In2MgSe4 (space group R-3m) was studied in rev-vdW-DF2, where its conventional cell volume (hexagonal axes) equals 579.7 Å³ and its number of atoms in the cell equals 21.
Within SevenNet-l3i5 (machine-learned potential), IrFeTi2 (space group P4/mmm) is found to have a unit cell volume of 56.31 Å³, a number of atoms in the cell of 4 and a volume per atom of 14.08 Å³.
PbNiI4 (space group C2/m) was studied in LDA, where its unit-cell volume equals 395.5 Å³ and its number of atoms in the cell equals 12.
CaZnSi (space group Cmcm) was studied in SG4, where its conventional cell volume equals 244.3 Å³ and its number of formula units Z equals 4.
Within r²SCAN, Y2PaC2H3 (space group R-3m) is found to have a conventional cell volume (hexagonal axes) of 299.5 Å³, a number of formula units Z of 3 and a volume per atom of 12.48 Å³.
SnScLa (space group I4/mmm) was studied in r²SCAN, where its unit cell volume equals 356.2 Å³ and its number of formula units Z equals 4.
Within LDA, InCdAgSe3 (space group Cm) is found to have a cell volume V of 324.2 Å³ and a number of formula units Z of 2.
Au2Pd2SnSb (space group Pmm2) was studied in MACE-MPA-0 (machine-learned potential) (remark: doubtful: it relaxed to a cell whose proportions differ from the given one's by over 8%), where its volume of the conventional unit cell (12 atoms) equals 265.5 Å³.
Within r²SCAN, In2Ni2Au7 (space group Immm) is found to have a unit cell volume (22 atoms) of 386.7 Å³.
Within PBEsol, SnAgNi2 (space group Fm-3m) is found to have a unit-cell volume (Z = 4) of 225.7 Å³.
ZnZr3O (space group Pm-3m) was studied in BEEF-vdW, where its unit cell volume equals 87.95 Å³, its number of atoms in the cell equals 5 and its volume per atom equals 17.59 Å³.
Within MACE-MPA-0 (machine-learned potential), HfN (space group P63/mmc) is found to have a unit cell volume of 47.90 Å³ and a number of atoms in the cell of 4.
Within r²SCAN, LiMgAs (space group P4/nmm) is found to have a cell volume of 122.2 Å³, a number of formula units Z of 2 and a volume per atom of 20.36 Å³.
Within r²SCAN, AlTb (space group Pbcm) is found to have a unit cell volume of 374.9 Å³ and a number of formula units Z of 8.
Within PBEsol, Nb2Zr4CN5 (space group Pm) is found to have a volume of the unit cell of 137.6 Å³ and a number of atoms in the cell of 12.
MgGeN2 (space group I-42d) was studied in LDA, where its cell volume V (16 atoms) equals 183.4 Å³ and its volume per atom equals 11.46 Å³.